| Crystal | Symmetry | Functional | Result |
|---|---|---|---|
| NiRh2Cu | P4mm | r²SCAN | saturation magnetization 0.30 T; spin polarisation at the Fermi level 8 % |
| UIrB3 | P6_3/mmc | r²SCAN | saturation magnetization 0.31 T; spin polarisation at the Fermi level 76 % |
| V4SbTe8 | F-43m | r2SCAN+rVV10 | saturation magnetization 0.25 T; spin polarisation at the Fermi level 86 % |
| Pu5Si3 | I4/mcm | r²SCAN | saturation magnetization 1.80 T; spin polarisation at the Fermi level 96 % |
| ScFeOs | Imma | r²SCAN | saturation magnetization 0.60 T; spin polarisation at the Fermi level -16 % |
| La3AgZn2 | P4/mmm | r²SCAN | saturation magnetization 0.043 T; spin polarisation at the Fermi level 13 % |
| CrPaOsO6 | P-31c | r2SCAN+U | saturation magnetization 0.11 T |
| AmZr2F12 | C2/m | r²SCAN | saturation magnetization 0.30 T |
| La3In3Al | C2/m | r²SCAN | saturation magnetization 0.070 T; spin polarisation at the Fermi level 51 % |
| Mg3Ti9O20 | P1 | r2SCAN+U | saturation magnetization 0.032 T |
| Ba2Ru3O10 | C2/m | r²SCAN | saturation magnetization 0.005 T; spin polarisation at the Fermi level 4 % |
| Fe11Ge5 | P4/mmm | r²SCAN | saturation magnetization 1.67 T; spin polarisation at the Fermi level -18 % |
| HgMnF6 | R-3 | r2SCAN+U | saturation magnetization 0.33 T |
| Co7Ni9 | Pm-3m | r²SCAN | saturation magnetization 1.36 T; spin polarisation at the Fermi level -71 % |
| KPuBr5 | C2/c | r2SCAN+U | saturation magnetization 0.17 T |
| C14H16FeN2O6 | P2_1/c | r2SCAN+rVV10 | saturation magnetization 0.13 T |